Simulation summary

Task: estimate the r2SCAN result for tetragonal Co4Pd5Ni4 (space group I4/m).
Answer: net magnetic moment 0.96 μB per atom

Q: What does optB86b-vdW give for tetragonal Sc2Te (space group I4/mmm)?
A: The density of states within about 0.2 eV of the Fermi level is 0.959 states/eV per atom.